Simulation summary

- NbPt/ZrO2 interface: r2SCAN with HSE06 band edges (remark: a learned potential made the glass; doubtful) hole barrier 3.77 eV